Computed values

Ir2TiAl4 [R-3m, rhombohedral] / DFT (PBEsol) / unit-cell volume (hexagonal axes, Z = 3): 319.8 Å³